Simulation summary

- AuLaSbS (R-3m): r2SCAN+rVV10 field gradient Vzz (La) 1.88 ×10²¹ V/m², field gradient's asymmetry (La) 0.00, quadrupole coupling size (La) 9.37 MHz, highest NQR line (La) 2.01 MHz, field gradient Vzz (Sb) 19.0 ×10²¹ V/m², field gradient's asymmetry (Sb) 0.00
- ZnPtTeO6 (P-31c): r²SCAN field gradient Vzz (O) -15.4 ×10²¹ V/m², field gradient's asymmetry (O) 0.27, quadrupole coupling size (O) 9.55 MHz, highest NQR line (O) 2.83 MHz
- Zn2Cu (C2/m): r²SCAN field gradient Vzz (Cu) 0.99 ×10²¹ V/m², field gradient's asymmetry (Cu) 0.80, quadrupole coupling size (Cu) 5.28 MHz, highest NQR line (Cu) 2.91 MHz
- Pu2MgK2Se6 (C2/m): r2SCAN+rVV10 field gradient Vzz (K) -1.49 ×10²¹ V/m², field gradient's asymmetry (K) 0.01, quadrupole coupling size (K) 2.18 MHz, highest NQR line (K) 1.09 MHz, field gradient Vzz (Mg) -0.24 ×10²¹ V/m², field gradient's asymmetry (Mg) 0.12
- FeRb2SbF6 (I4/mmm): r2SCAN+U field gradient Vzz (Rb) 1.16 ×10²¹ V/m², field gradient's asymmetry (Rb) 0.02, quadrupole coupling size (Rb) 3.74 MHz, highest NQR line (Rb) 1.87 MHz, field gradient Vzz (Fe) 13.1 ×10²¹ V/m², field gradient's asymmetry (Fe) 0.00
- NiCu2K3Br9 (C2/m): r2SCAN+U+rVV10 field gradient Vzz (Cu) -11.2 ×10²¹ V/m², field gradient's asymmetry (Cu) 0.01, quadrupole coupling size (Cu) 59.5 MHz, highest NQR line (Cu) 29.8 MHz, field gradient Vzz (Ni) -8.07 ×10²¹ V/m², field gradient's asymmetry (Ni) 0.02
- ZrSrCl6 (R-3): r2SCAN+rVV10 field gradient Vzz (Sr) 0.116 ×10²¹ V/m², field gradient's asymmetry (Sr) 0.00, quadrupole coupling size (Sr) 0.853 MHz, highest NQR line (Sr) 0.142 MHz, field gradient Vzz (Zr) -0.172 ×10²¹ V/m², field gradient's asymmetry (Zr) 0.00
- SnLa2O2 (I4/mmm): r²SCAN field gradient Vzz (O) 0.74 ×10²¹ V/m², field gradient's asymmetry (O) 0.00, quadrupole coupling size (O) 0.458 MHz, highest NQR line (O) 0.137 MHz
- PdMg2Si (R3m): r²SCAN field gradient Vzz (Pd) 9.56 ×10²¹ V/m², field gradient's asymmetry (Pd) 0.00, quadrupole coupling size (Pd) 152 MHz, highest NQR line (Pd) 45.7 MHz, field gradient Vzz (Si) 3.20 ×10²¹ V/m², field gradient's asymmetry (Si) 0.00
- Al2Zn3Zr3 (Cmcm): r²SCAN field gradient Vzz (Al) 1.48 ×10²¹ V/m², field gradient's asymmetry (Al) 0.78, quadrupole coupling size (Al) 5.26 MHz, highest NQR line (Al) 1.44 MHz
- PbTl2Po2 (R-3m): r2SCAN+rVV10 field gradient Vzz (Tl) 1.34 ×10²¹ V/m², field gradient's asymmetry (Tl) 0.37, field gradient Vzz (Pb) -0.56 ×10²¹ V/m², field gradient's asymmetry (Pb) 0.75, field gradient Vzz (Po) -13.7 ×10²¹ V/m², field gradient's asymmetry (Po) 0.04
- PdPbP2O7 (Pnma): r²SCAN field gradient Vzz (Pb) -10.2 ×10²¹ V/m², field gradient's asymmetry (Pb) 0.17
- CuSeS (Pmn21): r²SCAN field gradient Vzz (S) 17.0 ×10²¹ V/m², field gradient's asymmetry (S) 0.14, quadrupole coupling size (S) 28.5 MHz, highest NQR line (S) 14.3 MHz
- AlIn3Sb4 (P-43m): r2SCAN+rVV10 field gradient Vzz (In) 2.03 ×10²¹ V/m², field gradient's asymmetry (In) 0.00, quadrupole coupling size (In) 38.0 MHz, highest NQR line (In) 6.33 MHz, field gradient Vzz (Al) 0.00 ×10²¹ V/m², field gradient Vzz (Sb) -2.56 ×10²¹ V/m²
- Al5Lu3O12 (Ia-3d): r²SCAN field gradient Vzz (Lu) -14.2 ×10²¹ V/m², field gradient's asymmetry (Lu) 0.59, quadrupole coupling size (Lu) 1202 MHz, highest NQR line (Lu) 248 MHz, field gradient Vzz (O) 2.11 ×10²¹ V/m², field gradient's asymmetry (O) 0.97
- SnAu3Mg2Sr3 (Amm2): r²SCAN field gradient Vzz (Mg) 0.75 ×10²¹ V/m², field gradient's asymmetry (Mg) 0.20, quadrupole coupling size (Mg) 3.60 MHz, highest NQR line (Mg) 1.07 MHz, field gradient Vzz (Sn) -8.55 ×10²¹ V/m², field gradient's asymmetry (Sn) 0.85